Simulation summary

Mn<sub>2</sub>Pd<sub>3</sub>Ge (C2/m, #12) | r²SCAN | energy above hull 56 meV/atom | cohesive energy 4.22 eV/atom | states at Fermi level 0.46 per eV per atom | unenhanced Sommerfeld coefficient 6.48 mJ/(mol K²) | density 9.37 g/cm³
CaCoAgP (P4/nmm, #129) | r²SCAN | energy above hull 79 meV/atom | cohesive energy 3.87 eV/atom | states at Fermi level 0.51 per eV per atom | unenhanced Sommerfeld coefficient 4.84 mJ/(mol K²) | density 5.36 g/cm³
Pd<sub>3</sub>In<sub>2</sub>P (Cmcm, #63) | r²SCAN | energy above hull 23 meV/atom | cohesive energy 3.95 eV/atom | states at Fermi level 0.37 per eV per atom | unenhanced Sommerfeld coefficient 5.28 mJ/(mol K²) | density 8.96 g/cm³
Sc<sub>4</sub>Rh<sub>2</sub>Ga (R-3m, #166), (0001) surface, 7.3 Å film | PBEsol+DMFT | electronic heat capacity coefficient γ 8.519 mJ/(mol K²)
Sr<sub>3</sub>CuAg<sub>3</sub> (C2/m, #12) | r²SCAN | energy above hull 31 meV/atom | cohesive energy 2.77 eV/atom | states at Fermi level 0.54 per eV per atom | unenhanced Sommerfeld coefficient 8.89 mJ/(mol K²) | density 5.40 g/cm³
ScSe (P-6m2) | r²SCAN | entropy at 298.15 K 66.10 J/(mol K)
Zr<sub>3</sub>Mn<sub>2</sub>Zn (P4/mmm, #123) | PBEsol+DMFT | electronic heat capacity coefficient γ 22.098 mJ/(mol K²)
TaRuAu (I4mm, #107), (110) surface, 11.7 Å film | PBEsol+DMFT | electronic heat capacity coefficient γ 5.286 mJ/(mol K²)
CaCo<sub>2</sub>Si<sub>2</sub> (I4/mmm, #139), (100) surface, 7.7 Å film | PBEsol+DMFT | electronic heat capacity coefficient γ 10.165 mJ/(mol K²)
Rb<sub>3</sub>Tl<sub>2</sub>O<sub>4</sub> (C2/c, #15) | r²SCAN | energy above hull 77 meV/atom | cohesive energy 3.04 eV/atom | states at Fermi level 0.19 per eV per atom | unenhanced Sommerfeld coefficient 4.05 mJ/(mol K²) | density 5.86 g/cm³ | formation energy with spin-orbit coupling -1.055 eV/atom
CaMg4Si2 (P42/mnm) | r²SCAN | energy above hull 66 meV/atom | cohesive energy 2.85 eV/atom | states at Fermi level 0.31 per eV per atom | unenhanced Sommerfeld coefficient 5.18 mJ/(mol K²) | density 2.12 g/cm³
amorphous Si54Al26La14B6 oxynitride with 45% N | r2SCAN+rVV10 (remark: a learned potential made the glass) | vibrational entropy at 300 K 1.65 k_B per atom | zero-point energy 98.8 meV/atom